Computed values

According to a thermal average over PBEsol's bands (fitted to HSE06's), antifluorite Mg₂Si has an electrons' conductivity mass on HSE06's bands of 0.276 mₑ. At the a thermal average over PBEsol's bands (fitted to HSE06's, with spin-orbit coupling) level, rhombohedral AlBiO₃ (R3c, No. 161) shows an electrons' conductivity mass on HSE06's bands of 0.495 mₑ. According to a thermal average over PBEsol's bands (fitted to HSE06's), AlNOZn (Pmc2₁, No. 26) has an electrons' conductivity mass on HSE06's bands of 0.291 mₑ.